When Cr3Rh13 (space group Amm2) (at 16 GPa) is calculated with DFT (PBEsol) (remark: doubtful), the longest center-to-vertex distance in the Rh coordination polyhedron is 2.698 angstrom and the volumetric strain is -5.016 %.